Simulation summary

| Crystal | Space group | System | Theory | Remark | Result | expt. |
|---|---|---|---|---|---|---|
| 3C-carborundum | - | - | optB86b-vdW | - | formation energy -0.3 eV/atom | formation enthalpy -65.3 kJ/mol, or -0.338 eV/atom (cubic, beta, 298.15 K) |
| MoTi$_3$N$_4$ | Pm$\bar{3}$m | - | r2SCAN | - | mean Bader basin volume (Ti) 7.7 Å³; mean Bader basin volume (Mo) 10.9 Å³; mean Bader basin volume (N) 10.7 Å³ | - |
| maricite-type VMgAgO$_4$ | - | - | r2SCAN | - | highest polar longitudinal frequency 925 cm-1 | - |
| Ba2YbTaO6 | Fm-3m | - | HSE06 | - | spin moment of Yb 0.98 μB | - |
| BaPd2BiAs | P21/m | - | HSE06 | - | theoretical band gap 0.0 eV | - |
| Al$_2$SiTe | I$\bar{4}$2d | - | r2SCAN+rVV10 and r2SCAN | - | hole Frohlich coupling 0.254; hole polaron binding 9.9 meV; hole polaron mass 0.37 m_e; mean longitudinal polar phonon 39 meV | - |
| InTi$_3$C | Cmcm | - | r2SCAN | - | absorption of a small sphere in water (400 to 700 nm) 15 μm²/μm³; absorption of a small sphere in water (700 to 1350 nm) 5.4 μm²/μm³ | - |
| Rb2AgAmBr6 | C2/m | - | r2SCAN+rVV10 shifted to the HSE06 gap | - | refractive index at long wavelengths 1.90; electronic permittivity 3.59; refractive index at 589 nm 2.35; birefringence at long wavelengths 0.141; birefringence at 589 nm 0.734; onset of direct absorption at 1 per μm 1.99 eV | - |
| Hg$_2$Ge$_2$P$_3$As | C2 | - | LDA | - | formation energy 0.0 eV/atom | - |
| Cu$_4$PdYb | F$\bar{4}$3m | - | r2SCAN | - | theoretical band gap 0.0 eV | band gap 0 eV (a metal, no gap) |
| Lu4(Te4O10)(SO4)4 | P-1 | - | r2SCAN shifted to the HSE06 gap | - | refractive index at 589 nm (at 30° from b) 1.77; refractive index at 589 nm (at 17° from a) 1.83; refractive index at 589 nm (at 10° from c) 1.87 | - |
| TiN/CdS(000$\bar{1}$) interface | - | - | r2SCAN | - | interface energy 0.79 J/m² | - |
| C14H32Gd2O28 | P-1 | - | r2SCAN+rVV10 | - | bulk modulus 34 GPa | - |
| germanium(IV) oxide (GeO$_2$) | Pmn2$_1$ | - | HSE06 | - | magnetic moment 0.0 μB/atom | - |
| Mo$_2$GeSi$_3$ | P4/mmm | - | PET-OMAD-S (machine-learned potential) | - | elastic constant C44 151.1 GPa; Poisson's ratio (Hill average) 0.193; longitudinal speed of sound in a polycrystal 7.478 km/s; transverse speed of sound in a polycrystal 4.614 km/s; elastic Debye temperature 634.1 K | - |
| PdGeS3 | C2/m | - | optB88-vdW | - | formation energy -0.5 eV/atom | - |
| SnAg$_2$Te$_2$Se | Cmc2$_1$ | - | r2SCAN + spin-orbit coupling | The undoped crystal's own electrons and holes change the coefficient by 10 μV/K or more up to 10¹⁹ per cm³ at 300 K, up to 10²⁰ at 600 K and up to 10²⁰ at 900 K, and the second set's often at heavier doping and lower temperature too. Those values, of which some even have their sign reversed, hang on the gap, and on giving electrons and holes the same relaxation time. r2SCAN usually makes a gap too narrow. HSE06 gives these bands a gap of 0.37 eV | undoped conductivity over relaxation time (a, 300 K) 0.093 ×10¹⁸ per Ω m s; undoped conductivity over relaxation time (a, 600 K) 0.60 ×10¹⁸ per Ω m s; undoped conductivity over relaxation time (a, 900 K) 1.2 ×10¹⁸ per Ω m s; undoped conductivity over relaxation time (b, 300 K) 0.17 ×10¹⁸ per Ω m s; undoped conductivity over relaxation time (b, 600 K) 0.97 ×10¹⁸ per Ω m s; undoped conductivity over relaxation time (b, 900 K) 2.1 ×10¹⁸ per Ω m s | - |
| PtAc$_2$CsO$_5$ | P4/mbm | - | r2SCAN | - | mean Bader basin volume (Cs) 29.2 Å³; mean Bader basin volume (Pt) 19.5 Å³; mean Bader basin volume (Ac) 20.9 Å³; mean Bader basin volume (O) 13.7 Å³ | - |
| AlRb$_3$F$_7$ | P4/mbm | - | r2SCAN | - | nearest neighbours (Al–F) 1.79 Å; nearest neighbours (Rb–F) 2.80 Å | - |
| ZrTe5 | Cm | - | r2SCAN + spin-orbit coupling | The undoped crystal's own electrons and holes change the coefficient by 10 μV/K or more up to 10¹⁸ per cm³ at 300 K, up to 10¹⁹ at 600 K and up to 10²⁰ at 900 K, and the second set's often at heavier doping and lower temperature too. Those values hang on the gap, and on giving electrons and holes the same relaxation time. r2SCAN usually makes a gap too narrow. HSE06 gives these bands a gap of 0.29 eV | undoped carriers of each sign (300 K) 1.7e+17 per cm³; undoped carriers of each sign (600 K) 5.3e+18 per cm³; undoped carriers of each sign (900 K) 2.5e+19 per cm³ | - |
| CaMg(AsO4)F | C2/c | electrons | HSE06 + spin-orbit coupling | - | Seebeck coefficient at 900 K (doping 1e+18 per cm³) -541 μV/K; Seebeck coefficient at 900 K (doping 1e+19 per cm³) -344 μV/K; Seebeck coefficient at 900 K (doping 1e+20 per cm³) -161 μV/K | - |
| Au$_5$CdP | P4/mmm | - | PBEsol | without LO-TO splitting | highest zone-center phonon 214 cm-1 | - |
| strontium dioxide (SrO$_2$) | Pnma | F-for-O substitution (F$_{\mathrm{O}}$), site 4c at 0.37 0.25 0.57, in equilibrium with the phases into which the crystal would decompose | r2SCAN with HSE06 band edges | further charges may be stable | formation energy with Fermi level at valence band top (charge 0) 0.75 eV; formation energy with Fermi level at valence band top (charge -1) 2.37 eV | - |
| AgPtLa$_2$Ge$_4$ | Amm2 | - | r2SCAN | - | width of hyperbolic range 0.00 eV; mean interband ε2 from 800 to 2500 nm 40 | - |
| CuNi$_3$ | Pm$\bar{3}$m | - | r2SCAN | - | zero point swelling 0.57 % of volume; volume at 300 K 10.83 Å³/atom; density at 300 K 9.19 g/cm³; static bulk modulus 205 GPa; bulk modulus at 0 K 200 GPa; bulk modulus at 300 K 194 GPa | - |
| Mo$_2$NiSi$_2$ | C2/m | -1% uniaxial strain along [001] | OFR2 | - | density of states within about 0.2 eV of the Fermi level 0.496 states/eV per atom | - |
| HgZrSe$_2$ | R3m | - | r2SCANh | - | theoretical band gap 1.0 eV | - |
| Pt$_3$Pd$_3$Ta$_4$ | Cmmm | - | r2SCAN+SOC | - | volume 16 Å³/atom | - |
| Al$_{0.9375}$In$_{0.0625}$As/Al$_{0.5}$In$_{0.5}$P heterostructure, strained to GaAs (110) | - | - | HSE06 + spin-orbit coupling | - | hole barrier from the first layer into the second 0.279 eV; theoretical first layer's gap 1.90 eV; theoretical second layer's gap 2.17 eV | - |
| Sr3Ru2O7 | Ccce | - | r2SCAN | - | shear modulus 59 GPa | - |
| NiTiSrAs$_2$ | F222 | - | r2SCAN | - | energy relative to the I-4m2 order 63.90 meV/atom | - |
| GaBiSr$_3$O$_6$ | P2$_1$/c | - | r2SCAN | - | quadrupole coupling size (Ga) 35.3 MHz; highest NQR line (Ga) 17.7 MHz | - |